Compound	Space group	System	Functional	Electronic heat capacity coefficient γ [mJ/(mol K²)]
HfPd9Sn2	P4/mmm	-	PBEsol+DMFT	5.38
La3Co2Si2N3	I4/mmm	-	PBEsol+DMFT	7.44
SrRu2Ga2	I4/mmm	-	PBEsol+DMFT	20.815
Mo4CrMn3	P4/mmm	-	PBEsol+DMFT	88.08
PtVMoS6	Cm	-	PBEsol+DMFT	8.487
ordered TiTa0.5Nb0.5C2	Pmmm	-	PBEsol+DMFT	2.896
Sc4PdAg3	P4/mmm	-	PBEsol+DMFT	13.520
PtRu5Al6	Cmmm	-	PBEsol+DMFT	18.26
V3Si4C7	R3m	at 7.5 GPa	PBEsol+DMFT	14.76
CrIrTe	Cmcm	+2.4% shear strain between [010] and [001]	PBEsol+DMFT	3.438
TiAg2Al4	R-3m	-	PBEsol+DMFT	7.196
NbV2Se4Te2	P3m1	on the lattice of NbMo2Se4Te2	PBEsol+DMFT	45.765
LaRhC2	Amm2	-	PBEsol+DMFT	1.920
La2TiZnTa2O2	P-4m2	-	PBEsol+DMFT	26.248
Fe9Al2Ge	P-3m1	-	PBEsol+DMFT	321.5
Co5Pd4Ni	P3m1	-	PBEsol+DMFT	260.1